| Compound | Theory | Unit-cell volume (2 atoms) [Å³] |
|---|---|---|
| B2 MgPd | DFT (r2SCAN) | 31.64 |